Simulation summary

crystal	space group	case	functional	computed electronic band gap [eV]
Na3Mn2BiO6	C2/m	at 15 GPa	HSE06 hybrid DFT	2.34